{"formula": "tetragonal SnAg2CoSe4", "sg": "I-4", "xc": "DFT (r2SCAN)", "remark": "not the ground state", "net magnetic moment [μB per formula unit]": 3.00}